DFT results

r2SCAN shifted to the HSE06 gap predicts that Gd2O2Se (P63/mmc) has a refractive index at long wavelengths of 2.27, an electronic permittivity of 5.15, a refractive index at 589 nm of 2.35, a birefringence at long wavelengths of 0.050, a birefringence at 589 nm of 0.054 and a Abbe number of 22.